DFT results

La4ThP5 (No. 87); r²SCAN+rVV10; nearest neighbours (Th–P) 2.93 Å; nearest neighbours (La–P) 3.00 Å
Tl2Mn2SnSe6 (C2/m); r²SCAN+rVV10; nearest neighbours (Mn–Se) 2.58 Å; nearest neighbours (Sn–Se) 2.70 Å; nearest neighbours (Tl–Se) 3.18 Å
C16H11N3 (No. 2); r²SCAN+rVV10; nearest neighbours (C–H) 1.08 Å; nearest neighbours (C–N) 1.16 Å; nearest neighbours (N–N) 1.36 Å; nearest neighbours (C–C) 1.38 Å
SrRhAgAs (No. 129); r2SCAN; nearest neighbours (Rh–As) 2.46 Å; nearest neighbours (Ag–Ag) 2.83 Å; nearest neighbours (Sr–As) 3.17 Å